Computed values

crystal, symmetry, functional, result
LaSc3Ni8, P3m1, r2SCAN, "electrons per atom (filled shells, Ni 3d) 8.8; band centre from the Fermi level (filled shells, Ni 3d) -1.98 eV"
Zr2TiV, Fm-3m, r2SCAN, unscreened plasma energy of free electrons 4.05 eV; lowest plasmon 9.55 eV; sunlight absorbed by an opaque piece 47 %; daylight through a 10 nm film 30 %; mean interband ε2 from 800 to 2500 nm 24